1. MnTbO4 (I41/amd): r²SCAN+U (remark: 4f levels left out) energy above hull 118 meV/atom, density 5.83 g/cm³, net moment without 4f moments 0.00 μB per formula unit
2. Y5GeS4 (I4/m): DFT-r2SCAN volume 22.1 Å³/atom